* Sn3Te2I2 (C2/m): r²SCAN+rVV10 m_h* (∥ b) 0.075 m_e, hole mass 3° off the a-axis 0.30 m_e, hole effective mass at 3 degrees from the direction perpendicular to the ab plane 2.5 m_e
* PuBO₃ (No. 11): r2SCAN m_h* (∥ b) 8.4 m_e, effective mass of holes in the c direction 42 m_e
* Tl₃Sm₂ErSe₆ (No. 12): r²SCAN+rVV10 m_h* (⊥ ab plane) 0.17 m_e, m_h* along a 0.42 m_e, m_h* (∥ b) 0.42 m_e
* C21H16ClNO (P-1): r²SCAN+rVV10 effective mass of holes at an angle of 21° to [11−1] 6.6 m_e, effective mass of holes at an angle of 14° to [1−11] 8.2 m_e, effective mass of holes at an angle of 9° to [1−1−1] 40 m_e
* BaSrMgF₆ (No. 163): r2SCAN in-plane (ab) hole effective mass 13 m_e, effective mass of holes in the c direction 8.0 m_e
* C₅H₉N₂O₈Tb (No. 20): r²SCAN+rVV10 effective mass of holes in the c direction 3.0 m_e, m_h* (∥ b) 17 m_e, m_h* along a 21 m_e
* PdSb₂S₄ (No. 14): r²SCAN+rVV10 m_h* (∥ b) 0.35 m_e, m_h* along [101] 0.45 m_e, effective mass of holes at an angle of 20° to [10−1] 2.0 m_e
* Ba₂Ag₂HfSe₅ (No. 12): r²SCAN+rVV10 m_h* (∥ b) 0.24 m_e, hole effective mass at 12 degrees from the direction perpendicular to the ab plane 0.48 m_e, hole mass 12° off the a-axis 1.7 m_e
* Be(IO₃)₂ (No. 15): r²SCAN+rVV10 effective mass of holes at an angle of 21° to [101] 2.1 m_e, effective mass of holes at an angle of 16° to [10−1] 2.6 m_e, m_h* (∥ b) 7.6 m_e
* H2O (Cmc21): r²SCAN+rVV10 effective mass of holes in the c direction 11 m_e, m_h* (∥ b) 15 m_e, m_h* along a 18 m_e
* Ba3Bi2(PO4)4 (C2/c): r2SCAN hole mass 4° off the a-axis 14 m_e, m_h* (∥ b) 32 m_e
* Tl₂TeI₆ (No. 14): r²SCAN+rVV10 hole effective mass at 14 degrees from the direction perpendicular to the ab plane 0.91 m_e, m_h* (∥ b) 1.4 m_e, hole mass 14° off the a-axis 2.8 m_e
* CdMnS₂ (No. 156): r2SCAN in-plane (ab) hole effective mass 2.8 m_e, effective mass of holes in the c direction 1.4 m_e
* Mg₂(OH)₃Cl (No. 62): r2SCAN m_h* along a 2.2 m_e, effective mass of holes in the c direction 21 m_e, m_h* (∥ b) 33 m_e
* La₂TeO₆ (No. 19): r2SCAN m_h* (∥ b) 8.0 m_e, m_h* along a 8.7 m_e, effective mass of holes in the c direction 11 m_e
* Rb₂HgF₄ (No. 139): r2SCAN in-plane (ab) hole effective mass 0.63 m_e